DFT results

compound, space group, theory, remark, result
NaRuS2, "P-3m1, trigonal", r2SCAN, -, unit-cell volume 70.96 Å³; number of formula units Z 1
beta-zinc pyrovanadate, "C2/m, monoclinic", PET-OMAD-S (machine-learned potential), doubtful: it relaxed to a cell whose proportions differ from the given one's by over 8%, unit-cell volume (22 atoms) 263.4 Å³
HfTiO4, P21212, PBEsol, -, unit-cell volume 133.2 Å³; number of atoms in the cell 12; volume per atom 11.10 Å³
Al24WB7N32, P1, r2SCAN, -, unit-cell volume (Z = 1) 620.8 Å³; volume per atom 9.700 Å³
Sc2In2BN5, R3m, PBEsol, -, unit-cell volume (hexagonal axes) 317.5 Å³; number of atoms in the cell 30
TiGaGe, "Cmcm, orthorhombic", r2SCAN, -, unit-cell volume 189.8 Å³; number of formula units Z 4
TaCrN2, P-6, SevenNet-0 (machine-learned potential), -, unit-cell volume (Z = 3) 125.4 Å³
Sn3S2BrCl, "Cm, monoclinic", LDA, doubtful: it relaxed to a cell whose proportions differ from the given one's by over 8%, unit-cell volume (14 atoms) 381.7 Å³; volume per atom 27.26 Å³
Sc3MnB7, "Cmcm, orthorhombic", r2SCAN, -, unit-cell volume 431.2 Å³; number of formula units Z 4; volume per atom 9.800 Å³
Au4Ga3Sn, "Pmm2, orthorhombic", r2SCAN, -, unit-cell volume (Z = 1) 151.9 Å³
MgMo2Pt3, P4/mmm, r2SCAN, -, unit-cell volume 91.50 Å³; number of atoms in the cell 6
SnSiO3, P2/c, PBEsol, -, unit-cell volume 881.7 Å³; number of formula units Z 12